Computed values

At the r2SCAN level, beta-BeO shows an isochoric specific heat at 298 K of 1.02 J/(g K).
At the r2SCAN+U+rVV10 level, Cr3In2F8 (#2) shows an isochoric specific heat at 298 K of 0.527 J/(g K).
According to r2SCAN+U, K3Co2F7 (C2) has an isochoric specific heat at 298 K of 0.731 J/(g K).
According to r2SCAN, SrZn2N2 (P-3m1) has an isochoric specific heat at 298 K of 0.433 J/(g K).
At the r2SCAN level, MgB2C2 (#64) shows an isochoric specific heat at 298 K of 0.890 J/(g K).
According to r2SCAN, SnTiCa2Si2O10 (#2) has an isochoric specific heat at 298 K of 0.602 J/(g K).
At the r2SCAN+rVV10 level, In2TeS5 (#1) shows an isochoric specific heat at 298 K of 0.354 J/(g K).
At the r2SCAN+U level, NiPr2BaO5 (#71) shows an isochoric specific heat at 298 K of 0.344 J/(g K).
At the r2SCAN level, VLa4OSe6 (#186) shows an isochoric specific heat at 298 K of 0.260 J/(g K).
According to r2SCAN+U, Mn2K2RbF7 (#139) has an isochoric specific heat at 298 K of 0.674 J/(g K).
According to r2SCAN, β-AlGaO3 has an isochoric specific heat at 298 K of 0.586 J/(g K).
At the r2SCAN level, rorisite (CaClF) (#129) shows an isochoric specific heat at 298 K of 0.719 J/(g K).
According to r2SCAN, HfIn2MgO6 (#146) has an isochoric specific heat at 298 K of 0.369 J/(g K).
According to r2SCAN+rVV10, Sr3As2 (#164) has an isochoric specific heat at 298 K of 0.294 J/(g K).
At the r2SCAN level, BiInNi2Hf2 (#122) shows an isochoric specific heat at 298 K of 0.179 J/(g K).